Computed values

Br1 Mg2 P1 (space group R3̄m) by r²SCAN+rVV10 → magnetic moment per formula unit 0.00 μB